DFT results

GaBaLiN2 (space group C2/m, monoclinic) / r2SCAN / heat of formation: -0.65 eV atom⁻¹
β-ZnPrPO / r2SCAN / heat of formation: -2.02 eV atom⁻¹
K4Sr4AsPBi2 (space group I4mm) / HSE06 / heat of formation: -0.78 eV atom⁻¹
TcCaF6 (space group P312, trigonal) / r2SCAN / heat of formation: -3.15 eV atom⁻¹
PdH2I4 (space group P-1, triclinic) / r²SCAN+rVV10 / heat of formation: -0.06 eV atom⁻¹
Rb2CsBO3 (space group Pmmn, orthorhombic) / r2SCAN / heat of formation: -2.03 eV atom⁻¹
sodium digermanate (Na2Ge2O5) (space group C2/m, monoclinic) / BEEF-vdW (remark: doubtful: it includes the strain energy of another functional's geometry) / heat of formation: -1.63 eV atom⁻¹
cubic Laves phase Co2Lu / r2SCAN / heat of formation: -0.20 eV atom⁻¹
cadmium dichloride (CdCl2), two-dimensional (2D) nanosheet / r²SCAN+D3(BJ) / heat of formation: -1.36 eV atom⁻¹
Tl2Cu2ZrTiTe6 (space group C2/m) / r2SCAN / heat of formation: -0.61 eV atom⁻¹
BiZn4Se2Cl (space group I4/mmm, tetragonal) / SCAN+rVV10 / heat of formation: -0.30 eV atom⁻¹
MgAgAs-type NiLuSb / PET-OMat-S (machine-learned potential) / heat of formation: -0.88 eV atom⁻¹